DFT results

1. tetragonal LaYBC₂ (space group I4mm): r2SCAN+SOC energy of formation -0.52 eV per atom
2. tetragonal Sc₂GeSe (space group P4/mmm): r2SCAN+rVV10 energy of formation -1.43 eV per atom
3. tetragonal Fe₄CoAl (space group P4/mmm): PBEsol energy of formation -0.11 eV per atom
4. trigonal La₉Al₃O₂ (space group P-3m1): r²SCAN energy of formation -1.04 eV per atom
5. trigonal AcNpHfO₆ (space group P-31c): r2SCAN+U energy of formation -3.59 eV per atom
6. trigonal CuBe₃AlO₅ (space group P3m1): r²SCAN energy of formation -2.70 eV per atom
7. ScTiCo2 (space group P4/mmm): PBEsol energy of formation -0.41 eV per atom
8. cubic NbIrCuIn (space group F-43m): r²SCAN energy of formation -0.27 eV per atom
9. hexagonal Zr₆RhP₂ (space group P-62m): r²SCAN energy of formation -0.94 eV per atom
10. tetragonal CsMnF₄ (space group P4/n): r2SCAN+U energy of formation -2.98 eV per atom
11. trigonal Mg₄STe₃ (space group P3m1): r²SCAN energy of formation -1.16 eV per atom
12. orthorhombic CaAl₄S₇ (space group Pmn2₁): r²SCAN energy of formation -1.41 eV per atom